Computed values

cubic Zr4Ni5Sn4 (P-43m); DFT (PBE); volume of the unit cell 238.2 Å³; number of atoms in the cell 13
La3Se4 (I-43d); r²SCAN0; volume of the unit cell (28 atoms) 749.0 Å³
monoclinic CoPd (C2/m); DFT (PBE); volume of the unit cell (8 atoms) 106.7 Å³
Mn8Pt7B (I4/mmm); r2SCAN meta-GGA; volume of the unit cell 459.2 Å³; number of atoms in the cell 32
trigonal CaCu2Se2 (P-3m1); OFR2; volume of the unit cell (Z = 1) 95.07 Å³
orthorhombic Bi2O2S (Pnnm); r2SCAN meta-GGA; volume of the unit cell (Z = 2) 180.8 Å³
monoclinic C2H4N2S2 (P21/c); rVV10; volume of the unit cell 244.1 Å³; number of formula units Z 2; volume per atom 12.21 Å³
trigonal TiMoC (P3m1); PET-OMat-S (machine-learned potential); volume of the unit cell 38.06 Å³; number of formula units Z 1
hexagonal Ti2Al (P63/mmc); rMS-RPBEl; volume of the unit cell (Z = 2) 100.2 Å³
orthorhombic Ca2CuO3 (Immm); r2SCAN meta-GGA; volume of the unit cell 149.9 Å³; number of formula units Z 2
orthorhombic tridymite (SiO2) (C2221); SevenNet-0+D3(BJ) (machine-learned potential); volume of the unit cell (Z = 8) 350.8 Å³; volume per atom 14.61 Å³
KMgSbBr6 (P312); PET-OMat-S (machine-learned potential); volume of the unit cell 328.8 Å³; number of formula units Z 1